DFT results

According to DFT (PBE), Si2CGe (R3m) has a unit cell volume (hexagonal axes, 12 atoms) of 194.8 Å³.
According to DFT (r2SCAN), W₂NiIr₄Ga (P4/mmm) has a unit cell volume (Z = 1) of 112.4 Å³ and a volume per atom of 14.05 Å³.